Calculated properties

TiTe3 [P4/mmm] by GGA-PBEsol => average volume per atom 27 Å³/atom
cubic RbK2BiSe3 [P213] by r²SCAN+rVV10 => electron effective mass for density of states calculations 10 m_0, effective density of states in the conduction band at 300 K 8.4e+20 cm⁻³, E_CB2 − E_CB1 0.00 eV, hole mass 7.6 m_0, valence band DOS mass 13 m_0, effective valence band density of states (300 K) 1.1e+21 cm⁻³
tetragonal Li3SbS4 [I-42m] by r²SCAN => K/G 2.21, longitudinal elastic wave velocity (vl) 4.42 km s⁻¹, speed of sound (transverse waves) 2.35 km s⁻¹, mean sound velocity vm 2.63 km s⁻¹, Debye temperature θD 280 K, κL,min 0.65 W m-1 K-1
monoclinic BaBiAuSe3 [P21/m] by r²SCAN+rVV10 => elastic tensor component C11 47.8 GPa, elastic tensor component C12 32.2 GPa, elastic tensor component C13 29.9 GPa, elastic tensor component C22 89.2 GPa, elastic tensor component C23 27.1 GPa, elastic tensor component C33 79.5 GPa
cubic ScZrW4 [F-43m] by LDA => average volume per atom 18 Å³/atom
glassy Al2O3–SiO2–La2O3–BaO (44.6 mol% Al2O3, 32.3 mol% SiO2, 9.2 mol% La2O3, 13.8 mol% BaO) by r²SCAN+rVV10 (remark: a learned potential made the glass) => density 3.689 g/cm^3, E-modulus 96.000 GPa, average cation coordination 4.987, average distance between bonded atoms 2.051 Å, ΔEf -3.267 eV/atom
cubic Laves phase LaAl2 [Fd-3m] by GGA-PBEsol => single-crystal elastic constant C33 147 GPa, single-crystal elastic constant C44 42.5 GPa, single-crystal elastic constant C66 42.5 GPa
orthorhombic Sc4SbS2 [Cmcm] by r²SCAN => G-modulus 48 GPa, E-modulus 122 GPa
(001)-oriented orthorhombic Au6CuAl2 surface [Fmmm], 6.2 Å film by vdW-DF2 (remark: doubtful: it includes the strain energy of another functional's geometry) => surface energy per unit area 0.6 J/m2
non-crystalline Al$_{0.58}$Sr$_{0.28}$Si$_{0.14}$O$_{0.614}$N$_{0.544}$ by r²SCAN with HSE06's shift (remark: a learned potential made the glass) => computed optical band gap (Tauc) 4.157 eV, refractive index at 633 nm 1.881
orthorhombic Ca6MgIn5 [Cmmm] by r²SCAN => plasma frequency 4.80 eV, r.m.s. Fermi speed 7.42 ×10⁵ m/s, ρ0 × λ 16.7 ×10⁻¹⁶ Ω m², lowest Drude plasma frequency 3.86 eV, maximum plasma frequency 5.28 eV, best-axis ρλ 13.8 ×10⁻¹⁶ Ω m²
AlF3 [Cmcm], (010) surface by r²SCAN => surface energy per unit area 0.9 J/m2
tetragonal Ti3Rh2Ir [P4/mmm] by r²SCAN (remark: metallic, and in good metals electrons carry most of the heat) => K/G 2.92, longitudinal elastic wave velocity (vl) 5.47 km s⁻¹, speed of sound (transverse waves) 2.66 km s⁻¹, mean sound velocity vm 2.98 km s⁻¹, Debye temperature θD 362 K, κL,min 1.0 W m-1 K-1
trigonal Li2PdI6 [P-31m], two-dimensional (2D) nanosheet, 2 layers by rVV10 => cleavage energy Ecl 0.3 J/m2
tetragonal YScZn6 [P4/mmm] by r²SCAN => absorptive part of the interband relative permittivity at 3 eV 20, absorptive part of the interband relative permittivity at 5 eV 7.0
tetragonal SbAs2P [P4mm] by r²SCAN => real part of the relative permittivity at 633 nm -16, imaginary dielectric function ε2(633 nm) 28
CrNi12Si3 [P4/mmm] by r²SCAN => occupation n_3d per Cr atom 5.1, mean energy of the filled chromium 3d states measured from the Fermi level -2.57 eV, occupation n_3d per Ni atom 8.9, mean energy of the filled nickel 3d states measured from the Fermi level -2.19 eV, occupation n_3p per Si atom 3.0, mean energy of the filled silicon 3p states measured from the Fermi level -5.14 eV
HgHfBr6 [R-3], on the lattice of HgHfCl6 by GGA-PBEsol => min. optical phonon freq. at Γ (imag. as negative) 24.07 cm^-1, average ε∞ 6.806, directionally averaged long-wavelength refractive index 2.609
Fm-3m Co2MnGe(100) on Fm-3m Cu(100) by r²SCAN+rVV10 => interface separation energy 3.60 J/m2, shortest nearest-neighbour distance across the interface 2.43 Å, ΔΦ (Co2MnGe relative to Cu) -0.320 eV
tetragonal La2ReO5 [I4/m], holes by r²SCAN + SOC (remark: The undoped crystal's own electrons and holes change the coefficient by 10 μV/K or more up to 10¹⁹ per cm³ at 900 K, and the second set's often at heavier doping and lower temperature too. Those values hang on the gap, and on giving electrons and holes the same relaxation time. r2SCAN usually makes a gap too narrow. HSE06 gives these bands a gap of 1.98 eV) => S (900 K, doping 1e+18 cm⁻³) 457 μV/K, S (900 K, doping 1e+19 cm⁻³) 586 μV/K, S (900 K, doping 1e+20 cm⁻³) 401 μV/K, S (900 K, doping 1e+21 cm⁻³) 198 μV/K
Mn5TiO12 [C2/m] by r²SCAN+U+rVV10 => occupation n_3d per Mn atom 4.8, Mn 3d-band center vs. VBM (occupied states) -3.82 eV, occupation n_3d per Ti atom 1.9, Ti 3d-band center vs. VBM (occupied states) -3.47 eV, occupation n_2p per O atom 4.8, O 2p-band center vs. VBM (occupied states) -2.78 eV
orthorhombic CaLaMn2O6 [Pmn21] by HSE => max abs(m) in Mn atomic spheres 3.13 μ_B [measured: La0.5Ca0.5MnO3 (alloy, Pnma): ordered moment = 3.08 μB (for Mn, 175 K, re-entrant ferromagnetic phase, cooled in 7 T, warmed in 3 T, neutron diffraction)]
YPtIn [P-62m], (30-32) surface by r²SCAN => WF 3.7 eV
monoclinic GaSiTe3 [C2/m] by r²SCAN+rVV10 => band gap pressure coefficient -88.5 meV/GPa, computed hydrostatic deformation potential of the gap (dE_g/dlnV) 1.47 eV, inverse volume compressibility 16.6 GPa